## cubic strontium fluoride (111) grown on cubic vanadium nitride (100)
r2SCAN+rVV10 results
remark: an idealized interface; this method failed its lab check
inverse interface capacitance with frozen ions: 3.0 m²/F
added equivalent oxide thickness with frozen ions: 1.0 Å

## Pn-3m SiC2N4(100), distorted by relaxation, on P42/mnm MoO2(001)
r2SCAN+rVV10 results
remark: carriers leaked into the film; an idealized interface; this method failed its lab check
inverse interface capacitance with frozen ions: -4.0 m²/F
added equivalent oxide thickness with frozen ions: -1.4 Å